Within DFT (r2SCAN), Sr<sub>2</sub>Ir<sub>3</sub>Sb<sub>4</sub> [Fmmm] is found to have a unscreened plasma energy of free electrons of 2.52 eV, a least unscreened plasma energy over polarisations of 1.78 eV, a lowest plasmon of 14.87 eV, a sunlight absorbed by an opaque piece of 52 %, a daylight through a 10 nm film of 22 % and a width of hyperbolic range of 0.00 eV.
Within DFT (r2SCAN), WRh<sub>2</sub>Zn [P4/mmm] is found to have a unscreened plasma energy of free electrons of 6.55 eV, a least unscreened plasma energy over polarisations of 6.36 eV, a lowest plasmon of 13.09 eV, a plasmonic quality −ε1/ε2 at 633 nm of 0.04, a sunlight absorbed by an opaque piece of 37 % and a daylight through a 10 nm film of 18 %.
Within DFT (r2SCAN), Sr2Rh3As4 [P4mm] is found to have a unscreened plasma energy of free electrons of 3.17 eV, a least unscreened plasma energy over polarisations of 0.89 eV, a lowest plasmon of 14.29 eV, a plasmonic quality −ε1/ε2 at 633 nm of 0.14, a sunlight absorbed by an opaque piece of 47 % and a daylight through a 10 nm film of 33 %.
Within DFT (r2SCAN), Pd<sub>8</sub>InGe<sub>2</sub> [Immm] is found to have a unscreened plasma energy of free electrons of 4.94 eV, a least unscreened plasma energy over polarisations of 4.46 eV, a plasmonic quality −ε1/ε2 at 633 nm of 0.40, a sunlight absorbed by an opaque piece of 35 %, a daylight through a 10 nm film of 24 % and a width of hyperbolic range of 0.00 eV.
Within DFT (r2SCAN), Hf<sub>2</sub>Pd<sub>9</sub>Bi [P4/mmm] is found to have a unscreened plasma energy of free electrons of 2.53 eV, a least unscreened plasma energy over polarisations of 1.63 eV, a sunlight absorbed by an opaque piece of 43 %, a daylight through a 10 nm film of 12 %, a width of hyperbolic range of 0.00 eV and a mean interband ε2 from 800 to 2500 nm of 28.
Ca2La4Sb3N2 [I4/mmm] was studied in r2SCAN+rVV10, where its unscreened plasma energy of free electrons equals 1.85 eV, its least unscreened plasma energy over polarisations equals 0.50 eV, its lowest plasmon equals 0.75 eV, its width of clear window above plasmon equals 0.40 eV, its sunlight absorbed by an opaque piece equals 68 % and its daylight through a 10 nm film equals 49 %.
Ti<sub>4</sub>GaAlO<sub>2</sub> [P-6m2] was studied in DFT (r2SCAN), where its unscreened plasma energy of free electrons equals 2.83 eV, its least unscreened plasma energy over polarisations equals 2.20 eV, its lowest plasmon equals 15.43 eV, its sunlight absorbed by an opaque piece equals 44 %, its daylight through a 10 nm film equals 20 % and its width of hyperbolic range equals 0.00 eV.
Co<sub>3</sub>Si [Fm-3m] was studied in DFT (r2SCAN), where its unscreened plasma energy of free electrons equals 6.63 eV, its lowest plasmon equals 19.95 eV, its sunlight absorbed by an opaque piece equals 41 %, its daylight through a 10 nm film equals 15 % and its mean interband ε2 from 800 to 2500 nm equals 7.0.
NiAuBi<sub>4</sub> [C2/c] was studied in r2SCAN+rVV10, where its unscreened plasma energy of free electrons equals 3.97 eV, its least unscreened plasma energy over polarisations equals 3.54 eV, its lowest plasmon equals 14.15 eV, its plasmonic quality −ε1/ε2 at 633 nm equals 0.20, its sunlight absorbed by an opaque piece equals 33 % and its daylight through a 10 nm film equals 15 %.
Y5ZnGa2 [I4/mcm] was studied in DFT (r2SCAN), where its unscreened plasma energy of free electrons equals 1.80 eV, its least unscreened plasma energy over polarisations equals 1.23 eV, its lowest plasmon equals 13.10 eV, its plasmonic quality −ε1/ε2 at 633 nm equals 0.81, its sunlight absorbed by an opaque piece equals 43 % and its daylight through a 10 nm film equals 48 %.
Within DFT (r2SCAN), Ni<sub>5</sub>PdAl<sub>6</sub> [Cmmm] is found to have a unscreened plasma energy of free electrons of 6.78 eV, a least unscreened plasma energy over polarisations of 6.72 eV, a lowest plasmon of 18.13 eV, a sunlight absorbed by an opaque piece of 37 %, a daylight through a 10 nm film of 46 % and a width of hyperbolic range of 0.00 eV.
Within DFT (r2SCAN), Sc<sub>4</sub>AlC<sub>2</sub>Bi [P-6m2] is found to have a unscreened plasma energy of free electrons of 4.27 eV, a least unscreened plasma energy over polarisations of 0.54 eV, a lowest plasmon of 13.83 eV, a plasmonic quality −ε1/ε2 at 633 nm of 0.00, a sunlight absorbed by an opaque piece of 47 % and a daylight through a 10 nm film of 37 %.
Within DFT (r2SCAN), Mg<sub>5</sub>ZrAu<sub>6</sub> [Immm] is found to have a unscreened plasma energy of free electrons of 5.18 eV, a least unscreened plasma energy over polarisations of 4.23 eV, a lowest plasmon of 9.67 eV, a plasmonic quality −ε1/ε2 at 633 nm of 1.0, a sunlight absorbed by an opaque piece of 25 % and a daylight through a 10 nm film of 25 %.
Within DFT (r2SCAN), Ti<sub>4</sub>NiInN<sub>2</sub> [P-6m2] is found to have a unscreened plasma energy of free electrons of 2.51 eV, a least unscreened plasma energy over polarisations of 1.41 eV, a lowest plasmon of 14.56 eV, a sunlight absorbed by an opaque piece of 44 %, a daylight through a 10 nm film of 19 % and a width of hyperbolic range of 0.00 eV.
Ba<sub>2</sub>Pd<sub>3</sub>AuIn<sub>4</sub> [P-4m2] was studied in DFT (r2SCAN), where its unscreened plasma energy of free electrons equals 4.02 eV, its least unscreened plasma energy over polarisations equals 3.33 eV, its lowest plasmon equals 10.03 eV, its plasmonic quality −ε1/ε2 at 633 nm equals 0.99, its sunlight absorbed by an opaque piece equals 33 % and its daylight through a 10 nm film equals 39 %.
Within DFT (r2SCAN), LaY<sub>2</sub>Mg<sub>3</sub>Pt<sub>3</sub> [Amm2] is found to have a unscreened plasma energy of free electrons of 3.15 eV, a least unscreened plasma energy over polarisations of 2.43 eV, a lowest plasmon of 11.94 eV, a plasmonic quality −ε1/ε2 at 633 nm of 0.15, a sunlight absorbed by an opaque piece of 39 % and a daylight through a 10 nm film of 29 %.